Simulation summary

Calculations on tellurium(II) iodide (TeI2) (P21/c) (start: r²SCAN) with G₀W₀@r2SCAN yield a minimum direct G0W0 band gap (r2SCAN starting point) of 1.57 eV and a direct QP gap minus fundamental QP gap (G_0W_0 from r2SCAN) of 0.20 eV. Measurements on RbBr (rocksalt, Fm-3m) find a band gap of 7.4 eV. Calculations on CsCl-type rubidium bromide (Pm-3m) (start: r²SCAN) with G₀W₀@r2SCAN yield a minimum direct G0W0 band gap (r2SCAN starting point) of 7.28 eV and a direct QP gap minus fundamental QP gap (G_0W_0 from r2SCAN) of 0.16 eV. With G₀W₀@r2SCAN, we obtain for LiB13C2 (Imma) a minimum direct G0W0 band gap (r2SCAN starting point) of 3.91 eV and a direct QP gap minus fundamental QP gap (G_0W_0 from r2SCAN) of 0.24 eV. Calculations on Nd2Ti2O7 (P21) (start: r²SCAN) with G₀W₀@r2SCAN (remark: 4f levels left out) yield a minimum direct G0W0 band gap (r2SCAN starting point) of 4.93 eV and a direct QP gap minus fundamental QP gap (G_0W_0 from r2SCAN) of 0.00 eV. With G₀W₀@r2SCAN, we obtain for LiTaOF4 (P4/n) a minimum direct G0W0 band gap (r2SCAN starting point) of 8.13 eV and a direct QP gap minus fundamental QP gap (G_0W_0 from r2SCAN) of 0.00 eV. With G₀W₀@r2SCAN, we obtain for K4Po3 (R-3m) (start: r²SCAN) a minimum direct G0W0 band gap (r2SCAN starting point) of 2.19 eV and a direct QP gap minus fundamental QP gap (G_0W_0 from r2SCAN) of 0.00 eV. With G₀W₀@r2SCAN, we obtain for CsRbSr2F6 (R3) a minimum direct G0W0 band gap (r2SCAN starting point) of 9.98 eV and a direct QP gap minus fundamental QP gap (G_0W_0 from r2SCAN) of 0.05 eV. With G₀W₀@r2SCAN, we obtain for Mg3MoN4 (I-42m) a minimum direct G0W0 band gap (r2SCAN starting point) of 4.27 eV and a direct QP gap minus fundamental QP gap (G_0W_0 from r2SCAN) of 0.16 eV. With G₀W₀@r2SCAN, we obtain for tungsten tetrabromide oxide (WOBr4) (I4) a minimum direct G0W0 band gap (r2SCAN starting point) of 2.31 eV and a direct QP gap minus fundamental QP gap (G_0W_0 from r2SCAN) of 0.00 eV. In experiments on Lu2ZnS4 (Pnma), the band gap is 3.7 eV (olivine type). With G₀W₀@r2SCAN, we obtain for olivine-type Lu2ZnS4 a minimum direct G0W0 band gap (r2SCAN starting point) of 3.92 eV and a direct QP gap minus fundamental QP gap (G_0W_0 from r2SCAN) of 0.00 eV. Calculations on LiSiBO4 (R3) (start: r²SCAN) with G₀W₀@r2SCAN yield a minimum direct G0W0 band gap (r2SCAN starting point) of 9.93 eV and a direct QP gap minus fundamental QP gap (G_0W_0 from r2SCAN) of 0.14 eV. In the lab, GeSe2 (P21/c) shows a band gap of 2.5 eV (crystalline). With G₀W₀@r2SCAN, we obtain for cristobalite-like GeSe2 (I-42d) a minimum direct G0W0 band gap (r2SCAN starting point) of 3.00 eV and a direct QP gap minus fundamental QP gap (G_0W_0 from r2SCAN) of 0.23 eV. Calculations on LiSrP (Pnma) with G₀W₀@r2SCAN yield a minimum direct G0W0 band gap (r2SCAN starting point) of 2.33 eV and a direct QP gap minus fundamental QP gap (G_0W_0 from r2SCAN) of 0.00 eV. With G₀W₀@r2SCAN, we obtain for CaPbSb2Br4 (P3m1) (start: r²SCAN) a minimum direct G0W0 band gap (r2SCAN starting point) of 1.94 eV and a direct QP gap minus fundamental QP gap (G_0W_0 from r2SCAN) of 0.00 eV. Calculations on CsNaZrO3 (I4mm) with G₀W₀@r2SCAN yield a minimum direct G0W0 band gap (r2SCAN starting point) of 6.46 eV and a direct QP gap minus fundamental QP gap (G_0W_0 from r2SCAN) of 0.61 eV. With G₀W₀@r2SCAN, we obtain for Cs4Na3Ac7O14 (R3m) (start: r²SCAN) a minimum direct G0W0 band gap (r2SCAN starting point) of 4.93 eV and a direct QP gap minus fundamental QP gap (G_0W_0 from r2SCAN) of 0.00 eV.